compound; symmetry; method; result
monoclinic Y2ScZrP4; P2/m; DFT (PBEsol); cell volume V (Z = 1) 158.5 Å³
Ba2Cu2In; Cmmm; r2SCAN meta-GGA; "cell volume V 297.7 Å³; number of formula units Z 2"